compound  space group  case  theory  remark  result
fct CoPt  -  strained +2.25% in shear between [100] and [001]  DFT (r2SCAN)  -  mean nearest-neighbor separation 2.636 angstrom; minimum first-shell coordination distance d_min of Co 2.636 angstrom; maximum distance from Co to its first-shell neighbors 2.678 angstrom
amorphous Zr2Al2O7  -  Ag on Al's site  hybrid DFT (HSE06)  this method missed its lab check; a learned potential made the glass  σ of the vertical level E − E_V over sites, q = +1 → 0 0.66 eV; σ of the vertical level E − E_V over sites, q = 0 → -1 0.44 eV; σ of the vertical level E − E_V over sites, q = -1 → 0 0.49 eV; σ of the vertical level E − E_V over sites, q = -1 → -2 0.55 eV; σ of the vertical level E − E_V over sites, q = -2 → -1 0.26 eV
Ba5Ta2O9(O2)  C2/c  -  DFT (r2SCAN)  -  E above hull 0.0 meV/atom; cohesive energy per atom 6.23 eV per atom; volumetric mass density 6.95 g/cm^3; formation energy with SOC -3.047 eV per atom
Bi2AsS2  C2/m  neutral vacancy on the As sublattice, μ_As at the As-rich limit  r²SCAN+rVV10  -  E_form 1.42 eV
CaF2(111) covered by Cu3Al(100)  -  -  r²SCAN+rVV10 with HSE06 band edges  this method failed a lab check: a barrier's change between two metals on one substrate  n-type barrier height 3.29 eV; p-type barrier height 6.20 eV
melt-quenched amorphous zinc tin indium gallium oxide (Sn/(Zn+Sn+In+Ga) = 0.3, In/(Zn+Sn+In+Ga) = 0.29, Ga/(Zn+Sn+In+Ga) = 0.1)  -  -  r²SCAN+rVV10  a learned potential made the glass  harmonic c_V at 500 K 0.469 J g⁻¹ K⁻¹; harmonic c_V at 600 K 0.483 J g⁻¹ K⁻¹
huntite-type NdGa3(BO3)4  -  O interstitial, optimal growth conditions for forming the defect  r²SCAN with HSE06 band edges  further charges may be stable  formation energy in the 0 charge state with the Fermi level at the valence band maximum 3.25 eV; formation energy in the -1 charge state with the Fermi level at the valence band maximum 5.53 eV; formation energy in the -2 charge state with the Fermi level at the valence band maximum 8.77 eV
CmSF  P4/nmm  -  DFT (r2SCAN)  -  formation energy -3.20 eV per atom
MnSb(10-11) on an AlSb(110) substrate  -  -  r²SCAN+rVV10  -  shortest interatomic distance across the interface 2.56 angstrom; interface dipole potential step ΔV -1.10 eV
YAg2Zn2  I4/mmm  -  DFT (r2SCAN)  -  color coordinate L* 89; a* (CIELAB colour) -4; b* (CIELAB color) 19; C* 19
Ti5Ru4Au  P4/mmm  -  DFT (r2SCAN)  metallic, and in good metals electrons carry most of the heat  ratio of bulk modulus to shear modulus 2.30; longitudinal wave velocity 5.92 km s⁻¹; shear wave velocity 3.10 km s⁻¹; mean sound speed 3.47 km s⁻¹; T_Debye 419 K; κ_L,min 1.1 W m⁻¹ K⁻¹
Ni3CdN  Pm-3m  -  DFT (r2SCAN)  -  ε′(633 nm) 3.2; optical dielectric constant (imaginary part, 633 nm) 11
Na5UO2(HSO4)(SO4)3·H2O  P-1  -  DFT (r2SCAN)  -  G-modulus 18.5 GPa; Young modulus 47.4 GPa; Poisson's ratio 0.28; volumetric mass density 3.31 g/cm^3; bulk modulus −V(∂P/∂V) 33.3 GPa; universal elastic anisotropy (A_U) 1.1
Zr3Ir2CuZnAl2  Amm2  -  DFT (r2SCAN)  -  minimum copper–aluminum bond distance d_min 2.49 angstrom; minimum copper–zinc bond distance d_min 2.51 angstrom; minimum iridium–aluminum bond distance d_min 2.70 angstrom; minimum zirconium–iridium bond distance d_min 2.76 angstrom
CsZr12Sb8N8  R-3m  -  DFT (r2SCAN)  -  G-modulus 19 GPa; Young modulus 51 GPa
Sr2N2S  C2/c  -  r²SCAN shifted to the HSE06 gap  -  theoretical onset energy in excess of the band gap E_g 0.17 eV; optical absorption edge at 10 μm⁻¹ (direct transitions only) 2.07 eV; ideal solar cell efficiency η (thickness L = 0.5 μm, direct absorption) 23.1 %